DFT results

tetragonal La3Sn (I4/mmm) | DFT (r2SCAN) | average partial charge on lanthanum by Bader partitioning: 0.58 e | average partial charge on tin by Bader partitioning: -1.75 e
orthorhombic Ca6Mg5Ag (Cmmm) | DFT (r2SCAN) | mean Ca Bader volume: 17.8 Å³ | mean Mg Bader volume: 42.0 Å³ | mean Ag Bader volume: 44.9 Å³
LuCuO2 (R-3m), at 300 K | DFT (r2SCAN) | phonon frequency below which 50% of the heat is carried for a grain size of 100 nm: 67 1/cm | phonon frequency below which 90% of the heat is carried for a grain size of 100 nm: 172 1/cm
CaPd6Bi2 (P-3m1) | DFT (r2SCAN) | Drude plasma energy ħΩ_p: 4.84 eV | r.m.s. Fermi speed: 5.93 ×10⁵ m/s | λ × ρ0: 12.8 ×10⁻¹⁶ Ω m² | ħω_p,min: 4.14 eV | ωp,max: 5.15 eV | product of resistivity and electron mean free path along the most favourable axis: 11.1 ×10⁻¹⁶ Ω m²
orthorhombic CaPtSn2 (Cmcm) | DFT (r2SCAN) | ⟨ε2^inter⟩ (800–2500 nm): 22
rhombohedral Y2Ag15Zn2 (R-3m) | DFT (r2SCAN) | imaginary part of the interband dielectric function at 0.5 eV: 150 | imaginary part of the interband dielectric function at 0.75 eV: 59 | imaginary part of the interband dielectric function at 1 eV: 32 | imaginary part of the interband dielectric function at 1.25 eV: 19 | imaginary part of the interband dielectric function at 1.5 eV: 12 | imaginary part of the interband dielectric function at 2 eV: 7.3
ScNiBi (110)/rhombohedral LaAlO3 (10-14) junction | r²SCAN+rVV10 with HSE06 band edges | band offset VBM(ScNiBi) − VBM(LaAlO3): 4.69 eV | band offset CBM(ScNiBi) − CBM(LaAlO3): -0.348 eV
orthorhombic BaLa2S4 (Pnma), for T = 600 K | r²SCAN+rVV10 | single-grain lattice thermal conductivity κl (a axis, 100 nm grain): 0.76 W m⁻¹ K⁻¹ | b-axis lattice thermal conductivity of a single 100 nm grain: 1.2 W m⁻¹ K⁻¹ | intragrain lattice thermal conductivity along c for a grain size of 100 nm: 0.78 W m⁻¹ K⁻¹
Na6(SO4)2ClF (Fm-3m), holes | HSE06+SOC (remark: The holes are so heavy that they may hop rather than move in bands, which the calculation assumes) | thermopower S with 1e+18 carriers/cm³ at 600 K: 930 μV K⁻¹ | thermopower S with 1e+19 carriers/cm³ at 600 K: 732 μV K⁻¹ | thermopower S with 1e+20 carriers/cm³ at 600 K: 533 μV K⁻¹ | thermopower S with 1e+21 carriers/cm³ at 600 K: 332 μV K⁻¹
monoclinic Ni8CoRh15O32 (Cm) | r²SCAN+U | ΔEf: -1.02 eV atom⁻¹
BaAl4O7 (Pmn21), Ba vacancy | r²SCAN with HSE06 band edges | unpaired-spin count for q = -1: 1 | unpaired-spin count for q = -2: 0.00
InGaSSe2, atomically thin sheet, 180°-twisted bilayer, Se-on-Ga stacking | HSE06+D3(BJ) (remark: doubtful: the run may have ended in a false, metastable or unconverged electronic or spin state) | electron affinity (EA): 3.63 eV